Calculated properties

compound & symmetry & functional & result \\
\hline
Rb$_2$LiAlCl$_6$ & No. 225 & r2SCAN + SOC & split-off energy Δ$_{so}$ 0.068 eV; magnitude of the valence-band spin splitting 0.00 meV; k-linear spin-splitting coefficient of the valence band 0.00 eV Å; conduction-band spin splitting Δ$_c$ 0.00 meV; conduction band spin splitting parameter α$_c$ 0.00 eV Å \\
HgZn$_3$S$_4$ & No. 215 & r2SCAN + SOC & split-off energy Δ$_{so}$ 0.053 eV; magnitude of the valence-band spin splitting 0.00 meV; conduction-band spin splitting Δ$_c$ 0.00 meV \\